## La3Cu3Ga [Cmcm]
r2SCAN results
Drude plasma energy ħΩ_p: 2.51 eV
v_F,rms: 2.49 ×10⁵ m/s
bulk resistivity × electron mean free path: 21.8 ×10⁻¹⁶ Ω m²
lowest plasma frequency ω_p: 2.20 eV
largest principal plasma frequency: 2.84 eV
ρλ product along the best axis: 17.8 ×10⁻¹⁶ Ω m²

## Na2ClF6 [P2_1/c]
r2SCAN results
magnetic moment: 0.00 μB/atom

## HoCuIn [P-62m]
r2SCAN results
remark: 4f levels left out
calculated energy gap: 0.00 eV

## La3SnO6 [Cmc2_1], p-type carriers
r²SCAN+SOC results
remark: The undoped crystal's own electrons and holes change the coefficient by 10 μV/K or more up to 10²⁰ per cm³ at 300 K, up to 10²⁰ at 600 K and up to 10²¹ at 900 K, and the second set's often at heavier doping and lower temperature too. Those values, of which some even have their sign reversed, hang on the overlap, and on giving electrons and holes the same relaxation time. r2SCAN can close a real gap. HSE06 gives these bands no gap
Seebeck coefficient S at T = 300 K and doping concentration 1e+18 cm⁻³: 0 μV K⁻¹
Seebeck coefficient S at T = 300 K and doping concentration 1e+19 cm⁻³: 2 μV K⁻¹
Seebeck coefficient S at T = 300 K and doping concentration 1e+20 cm⁻³: 14 μV K⁻¹
Seebeck coefficient S at T = 300 K and doping concentration 1e+21 cm⁻³: -1 μV K⁻¹